DFT results

r2SCAN predicts that SrZr4(AsO4)6 (space group R-3, no. 148) has a per-atom electron population of the occupied Zr(4d) states of 1.7, an occupied Zr 4d band center relative to the valence band maximum of -3.07 eV, a per-atom electron population of the occupied As(4s) states of 0.5, an occupied As 4s band center relative to the valence band maximum of -8.02 eV, a per-atom electron population of the occupied As(4p) states of 1.1 and an occupied As 4p band center relative to the valence band maximum of -4.38 eV.
PBEsol predicts that ScAgCuIn (space group F-43m, no. 216) has a lowest optical phonon frequency at Γ (imaginary shown as negative) of 105.0 cm^-1.